Simulation summary

r²SCAN predicts that monoclinic Tl2Mn2CrS6 [No. 12] has a principal component of the electric field gradient at the chromium site of 0.82 ×10²¹ V/m², a (Vxx − Vyy)/Vzz at the Cr site of 0.15, a magnitude of e²qQ/h at the Cr site of 2.96 MHz and a highest-frequency Cr NQR line of 1.49 MHz.
r²SCAN predicts that tetragonal La2Rh4GeP3 [No. 115] has a principal component of the electric field gradient at the lanthanum site of -2.98 ×10²¹ V/m², a (Vxx − Vyy)/Vzz at the La site of 0.44, a magnitude of e²qQ/h at the La site of 14.9 MHz, a highest-frequency La NQR line of 3.12 MHz, a principal component of the electric field gradient at the germanium site of -10.7 ×10²¹ V/m² and a (Vxx − Vyy)/Vzz at the Ge site of 0.00.
r2SCAN+rVV10 gives tetragonal Ca2Bi4Sb [No. 139] a principal component of the electric field gradient at the calcium site of 0.99 ×10²¹ V/m², a (Vxx − Vyy)/Vzz at the Ca site of 0.20, a magnitude of e²qQ/h at the Ca site of 0.978 MHz, a highest-frequency Ca NQR line of 0.209 MHz, a principal component of the electric field gradient at the bismuth site of 68.7 ×10²¹ V/m² and a (Vxx − Vyy)/Vzz at the Bi site of 0.94.
r²SCAN gives CaLuAgS3 [C2/m] a principal component of the electric field gradient at the lutetium site of 2.20 ×10²¹ V/m², a (Vxx − Vyy)/Vzz at the Lu site of 0.64, a magnitude of e²qQ/h at the Lu site of 186 MHz and a highest-frequency Lu NQR line of 38.1 MHz.
r2SCAN+rVV10 predicts that rhombohedral Cs4NdAc3S8 [No. 166] has a principal component of the electric field gradient at the actinium site of 16.6 ×10²¹ V/m² and a (Vxx − Vyy)/Vzz at the Ac site of 0.21.
r2SCAN+U gives RbNpVO6 [C2] a principal component of the electric field gradient at the rubidium site of -2.96 ×10²¹ V/m², a (Vxx − Vyy)/Vzz at the Rb site of 0.56, a magnitude of e²qQ/h at the Rb site of 9.56 MHz, a highest-frequency Rb NQR line of 5.02 MHz, a principal component of the electric field gradient at the vanadium site of 5.88 ×10²¹ V/m² and a (Vxx − Vyy)/Vzz at the V site of 0.48.
r2SCAN+rVV10 gives monoclinic Os2NBr8 [No. 12] a principal component of the electric field gradient at the nitrogen site of -5.73 ×10²¹ V/m², a (Vxx − Vyy)/Vzz at the N site of 0.09, a magnitude of e²qQ/h at the N site of 2.83 MHz and a highest-frequency N NQR line of 2.19 MHz.
r²SCAN gives orthorhombic Sc2HfS4 [No. 65] a principal component of the electric field gradient at the scandium site of -0.92 ×10²¹ V/m², a (Vxx − Vyy)/Vzz at the Sc site of 0.36, a magnitude of e²qQ/h at the Sc site of 4.89 MHz, a highest-frequency Sc NQR line of 1.03 MHz, a principal component of the electric field gradient at the hafnium site of -3.54 ×10²¹ V/m² and a (Vxx − Vyy)/Vzz at the Hf site of 0.29.
r²SCAN predicts that Ti5AuGa2 [I4/mcm] has a principal component of the electric field gradient at the gallium site of -4.87 ×10²¹ V/m², a (Vxx − Vyy)/Vzz at the Ga site of 0.24, a magnitude of e²qQ/h at the Ga site of 20.1 MHz and a highest-frequency Ga NQR line of 10.2 MHz.
r²SCAN gives orthorhombic BaNi10P6 [No. 64] a principal component of the electric field gradient at the barium site of 5.02 ×10²¹ V/m², a (Vxx − Vyy)/Vzz at the Ba site of 0.81, a magnitude of e²qQ/h at the Ba site of 28.6 MHz and a highest-frequency Ba NQR line of 15.8 MHz.
r2SCAN+U predicts that rhombohedral Ba2MnTiO6 [No. 166] has a principal component of the electric field gradient at the titanium site of -0.43 ×10²¹ V/m², a (Vxx − Vyy)/Vzz at the Ti site of 0.00, a magnitude of e²qQ/h at the Ti site of 2.54 MHz and a highest-frequency Ti NQR line of 0.545 MHz.
r²SCAN gives trigonal Sr3MgIr2O9 [No. 164] a principal component of the electric field gradient at the magnesium site of -0.04 ×10²¹ V/m².